DFT results

Within r2SCAN with spin–orbit coupling, Ti3Ni4Bi2Sb2 (I-42m) (remark: The undoped crystal's own electrons and holes change the coefficient by 10 μV/K or more up to 10¹⁹ per cm³ at 600 K and up to 10²⁰ at 900 K, and the second set's often at heavier doping and lower temperature too. Those values, of which some even have their sign reversed, hang on the gap, and on giving electrons and holes the same relaxation time. HSE06 gives these bands a gap of 0.63 eV) is found to have an undoped thermopower at 300 K with ∇T along a of 630 uV/K, an undoped thermopower at 600 K with ∇T along a of 229 uV/K, an undoped thermopower at 900 K with ∇T along a of 75 uV/K, an intrinsic Seebeck coefficient along the c axis at 300 K of -1094 uV/K, an intrinsic Seebeck coefficient along the c axis at 600 K of -576 uV/K and an intrinsic Seebeck coefficient along the c axis at 900 K of -344 uV/K.